{"compound": "barium platinum arsenide (Ba2Pt8As)", "space_group": "#8", "system": "neutral Pt-site vacancy (VPt) (next to 1 As and 7 Pt), 33 atoms/cell", "method": "DFT-PBEsol", "density of states within about 0.4 eV of the Fermi level [states/eV per atom]": 0.560}
{"compound": "B2 VRu", "method": "PBEsol+SOC", "density of states within about 0.4 eV of the Fermi level [states/eV per atom]": 1.619}
{"compound": "Sr3ScIn12", "space_group": "P4/mmm", "system": "neutral Sr interstitial, 32-atom cell", "method": "mTASK", "density of states within about 0.4 eV of the Fermi level [states/eV per atom]": 0.424}
{"compound": "platinum palladium vanadium silicide (PtPdV6Si4)", "space_group": "#6", "method": "DFT-PBEsol", "density of states within about 0.4 eV of the Fermi level [states/eV per atom]": 0.747}
{"compound": "hafnium zirconium ruthenium sulfide (Hf5ZrRuS)", "space_group": "#1", "method": "DFT-HSE06", "density of states within about 0.4 eV of the Fermi level [states/eV per atom]": 0.442}
{"compound": "titanium tantalum niobium carbide (TiTa2Nb5C4)", "space_group": "#156", "system": "Ti-site Mn (MnTi), 1 out of 4", "method": "DFT-r2SCAN", "density of states within about 0.4 eV of the Fermi level [states/eV per atom]": 0.431, "spin polarisation near the Fermi level [%]": 0.31, "net spin moment of the cell [μB]": 1.606, "largest spin moment on one atom [μB]": 3.063}
{"compound": "Y8PtGe3Te4", "space_group": "#166", "system": "Y-site Lu (LuY) (next to 3 Ge and 3 Te), 1 out of 16", "method": "TM", "density of states within about 0.4 eV of the Fermi level [states/eV per atom]": 0.413}
{"compound": "NbCuNi6", "space_group": "Cmmm", "method": "WC", "density of states within about 0.4 eV of the Fermi level [states/eV per atom]": 1.236}
{"compound": "zirconium titanium nitride (ZrTi2N3)", "space_group": "#187", "method": "DFT-HSE06", "density of states within about 0.4 eV of the Fermi level [states/eV per atom]": 0.240}
{"compound": "Mn-Pt-Pd compound MnPt2Pd8", "space_group": "#12", "system": "opposite spins on successive (010) layers", "method": "DFT-r2SCAN", "density of states within about 0.4 eV of the Fermi level [states/eV per atom]": 1.238, "largest spin moment on one atom [μB]": 4.271, "energy relative to the ferromagnetic start [meV per Mn atom]": 17.30}
{"compound": "V2Cr2GaSnC2", "space_group": "#164", "system": "2:2 superlattice", "method": "DFT-PBEsol", "density of states within about 0.4 eV of the Fermi level [states/eV per atom]": 0.842, "spin polarisation near the Fermi level [%]": 2.00, "largest spin moment on one atom [μB]": 0.437}
{"compound": "La3P2Se", "space_group": "#12", "method": "DFT-PBEsol", "density of states within about 0.4 eV of the Fermi level [states/eV per atom]": 0.334, "highest zone-centre vibration of the computed cell [cm⁻¹]": 262.2}
{"compound": "HfMoN2", "space_group": "P-6m2", "system": "neutral Mo interstitial, 32-atom cell", "method": "DFT-PBEsol", "density of states within about 0.4 eV of the Fermi level [states/eV per atom]": 0.458}
{"compound": "AgAu", "space_group": "P4/nmm", "system": "2 + 2 superlattice", "method": "DFT (LDA)", "density of states within about 0.4 eV of the Fermi level [states/eV per atom]": 0.266}
{"compound": "Fe-Co-Al compound Fe4Co5Al3", "space_group": "#44", "method": "DFT-HSE06", "density of states within about 0.4 eV of the Fermi level [states/eV per atom]": 0.231, "spin polarisation near the Fermi level [%]": 7.33, "largest spin moment on one atom [μB]": 3.224}
{"compound": "zirconium palladium telluride (ZrPdTe4)", "space_group": "#164", "system": "Zr-site Ti (TiZr), 1 out of 4", "method": "DFT (LDA)", "density of states within about 0.4 eV of the Fermi level [states/eV per atom]": 0.533}
{"compound": "Zr2TiSnS2Se6", "space_group": "Cm", "system": "2 + 2 superlattice", "method": "DFT (LDA)", "density of states within about 0.4 eV of the Fermi level [states/eV per atom]": 0.227}
{"compound": "Ta2SiGe", "space_group": "Pmm2", "system": "neutral Ta-on-Si antisite, 32-atom cell", "method": "MS-PBEl", "density of states within about 0.4 eV of the Fermi level [states/eV per atom]": 0.435}
{"compound": "Ge3As4", "space_group": "#227", "method": "DFT (LDA)", "density of states within about 0.4 eV of the Fermi level [states/eV per atom]": 0.528, "elastic constant C11 [GPa]": 68.72, "elastic constant C12 [GPa]": 70.28, "elastic constant C44 [GPa]": 4.67, "highest zone-centre vibration of the computed cell [cm⁻¹]": 223.5}
{"compound": "Mg-Y-Sc-Zn compound MgYSc2Zn4", "space_group": "#166", "system": "Y-site La (LaY), 14.3% La substitution", "method": "r2SCAN+D3(BJ)-ATM+SOC", "density of states within about 0.4 eV of the Fermi level [states/eV per atom]": 0.594}
{"compound": "SrCaSe4", "space_group": "Imma", "method": "DFT-PBEsol", "density of states within about 0.4 eV of the Fermi level [states/eV per atom]": 0.347, "energy relative to the C2/m order [meV/atom]": -1.916}
{"compound": "Mn2FeRuNi2Ga2", "space_group": "P-4m2", "method": "DFT-r2SCAN", "density of states within about 0.4 eV of the Fermi level [states/eV per atom]": 0.546, "spin polarisation near the Fermi level [%]": 56.10, "largest spin moment on one atom [μB]": 3.339, "orbital moment of the most magnetic element [μB]": 0.023, "energy of mixing from MnRuNiGa and MnFeNiGa in the F-43m structure [meV/atom]": -2.039}
{"compound": "BaLaP2O8", "space_group": "#164", "system": "cell parameters taken from BaScP2O8", "method": "GAM", "density of states within about 0.4 eV of the Fermi level [states/eV per atom]": 0.749}
{"compound": "Ti3Al3Si2C4", "space_group": "P-3m1", "method": "DFT-PBEsol", "density of states within about 0.4 eV of the Fermi level [states/eV per atom]": 0.277}